Calculated properties

| formula | symmetry | theory | remark | result |
|---|---|---|---|---|
| NaHoP2O7 | P2_1/c | DFT (r2SCAN) | - | field gradient Vzz (Na) -0.69 ×10²¹ V/m²; field gradient's asymmetry (Na) 0.32; quadrupole coupling size (Na) 1.74 MHz; highest NQR line (Na) 0.886 MHz |
| Ta2Si(101) on a LuNbO4(010) substrate | - | r2SCAN+rVV10 with HSE06 band edges | this method failed a lab check: a barrier's change between two metals on one substrate | electron barrier 0.63 eV; hole barrier 4.58 eV |
| Mg3ZnGa4 | C2/m | DFT (r2SCAN) | - | electrons per atom (filled shells, Zn 3d) 10; band centre from the Fermi level (filled shells, Zn 3d) -7.90 eV; electrons per atom (filled shells, Ga 4s) 1.4; band centre from the Fermi level (filled shells, Ga 4s) -6.22 eV; electrons per atom (filled shells, Ga 4p) 2.7; band centre from the Fermi level (filled shells, Ga 4p) -3.22 eV |
| Fr2AgF8 | I4/mmm | DFT (r2SCAN) | - | field gradient Vzz (Fr) 1.23 ×10²¹ V/m²; field gradient's asymmetry (Fr) 0.01; field gradient Vzz (Ag) -16.1 ×10²¹ V/m²; field gradient's asymmetry (Ag) 0.00 |